Computed values

formula  symmetry  functional  result
Sr2SnSe3  P-3m1, No. 164  DFT (PBEsol)  unit cell volume 173.8 Å³; number of atoms in the cell 6; volume per atom 28.96 Å³
MoRu4Ge3  I4/mmm  GAM  conventional cell volume (Z = 2) 223.7 Å³; volume per atom 13.98 Å³
CaAuAgSiGe  C222_1, No. 20  hybrid DFT (HSE06)  volume of the conventional unit cell 394.3 Å³; number of formula units Z 4
YCuGe  P-6m2, No. 187  DFT (r2SCAN)  unit-cell volume 58.23 Å³; number of atoms in the cell 3
BaPbTi2O6  P4/mmm, No. 123  DFT (PBEsol)  unit cell volume 123.3 Å³; number of formula units Z 1
MnTi2O4 spinel  -  DFT (r2SCAN)  volume of the conventional unit cell 625.0 Å³; number of formula units Z 8
Li2PtH4  I4/mmm, No. 139  DFT (PBEsol)  unit cell volume (14 atoms) 127.5 Å³; volume per atom 9.107 Å³
ZrSn2Se3S3  R3, No. 146  rev-vdW-DF2  cell volume V (hexagonal axes, 27 atoms) 673.4 Å³
Ba2BiGaO5  Pbcm, No. 57  r²SCAN+U  cell volume V (36 atoms) 583.2 Å³
NO2ClF2  P1  r²SCAN+D4  cell volume 98.28 Å³; number of atoms in the cell 6
MoGe  P2_13, No. 198  hybrid DFT (HSE06)  cell volume (8 atoms) 121.1 Å³; volume per atom 15.14 Å³
AgGa6Sn  Amm2  MACE-MPA-0 (machine-learned potential)  conventional cell volume 959.0 Å³; number of atoms in the cell 48
Co3Si4O10Cl2  P-1, No. 2  r²SCAN+U+rVV10  cell volume V (Z = 1) 229.1 Å³; volume per atom 12.06 Å³
LiC  P-6m2  PET-OMat-S (machine-learned potential)  unit cell volume 16.51 Å³; number of atoms in the cell 2
CdZnTe2  I-42d, No. 122  PET-OMat-S (machine-learned potential)  volume of the unit cell 524.1 Å³; number of formula units Z 4
Ba2CdAs2  Pnma  DFT (r2SCAN)  unit-cell volume (20 atoms) 667.0 Å³
TaPtS4  P2/m  rev-vdW-DF2  volume of the conventional unit cell 117.6 Å³; number of formula units Z 1
Ba4MnZn3Ge4  I-42m, No. 121  DFT (PBEsol)  cell volume (24 atoms) 605.7 Å³
Sc3P2  Pnma, No. 62  DFT (r2SCAN)  cell volume (20 atoms) 378.0 Å³
CuAu-ordered GaAlAs2  P-4m2, No. 115  PET-MAD-S 1.6 (machine-learned potential)  unit cell volume 91.54 Å³; number of formula units Z 1; volume per atom 22.88 Å³
Zr2(BO4)(PO4)  I-4m2  DFT (r2SCAN)  unit-cell volume 244.1 Å³; number of formula units Z 2; volume per atom 10.17 Å³
CaCl2-type platinic oxide  -  vdW-DF-cx  cell volume (6 atoms) 64.03 Å³
BaInSi  Imma, No. 74  DFT (r2SCAN)  unit cell volume 347.8 Å³; number of atoms in the cell 12
ZrVNiSi3  Amm2, No. 38  DFT (r2SCAN)  unit-cell volume (12 atoms) 174.1 Å³